formula	theory	remark	electron barrier [eV]	hole barrier [eV]
I4/mcm Hf2Ge(101) on R-3m RbTmO2(10-11)	r²SCAN+rVV10 with HSE06 band edges	this method failed a lab check: a barrier's change between two metals on one substrate; 4f levels left out	0.31	4.80